LaBi2O4I (P4/mmm)
functional: r2SCAN
electron DOS effective mass: 0.27 m_0
effective conduction band density of states (300 K): 3.6e+18 cm^-3
spacing of the two lowest CBs: 1.61 eV
effective mass of holes: 0.88 m_0
valence-band density-of-states effective mass: 3.3 m_0
N_V (300 K): 1.5e+20 cm^-3

Ba4SnP (P4/mmm)
functional: r2SCAN
mean atoms-in-molecules (AIM) basin volume for Ba: 35.0 Å3
mean atoms-in-molecules (AIM) basin volume for Sn: 71.6 Å3
mean atoms-in-molecules (AIM) basin volume for P: 47.3 Å3